HLE17 predicts that Na2FeBr4 [Cmmm, no. 65] (parallel spin configuration) has a largest spin moment on one atom of 3.551 μB.